Calculated properties

At the r2SCAN+U level, Sr₉Ni₇O₂₁ (R-3c) shows a percentage of the positive CTE contribution offset by negative-Grüneisen modes at room temperature (r2SCAN+U) of 4 %, an αV/3 (r2SCAN+U, full QHA, 300 K) of 9.7 10⁻⁶/K and a tensile modulus × squared mean CLTE (300 K, r2SCAN+U) of 13.5 J/(m³ K²).